At the r2SCAN level, Y2MgCu3Ge4 (No. 115) shows a Poisson ratio of 0.31, a density of 6.41 g/cm³ and a hydrostatic bulk modulus of 95.5 GPa.
According to r²SCAN+rVV10, LaCuBi2 (P4/nmm) has a Poisson ratio of 0.31, a density of 9.77 g/cm³ and a hydrostatic bulk modulus of 64.4 GPa.
According to r2SCAN, Sr2Pd4GaSn3 (No. 115) has a Poisson ratio of 0.40, a density of 7.57 g/cm³, a hydrostatic bulk modulus of 81.2 GPa and a bulk over shear modulus of 4.54.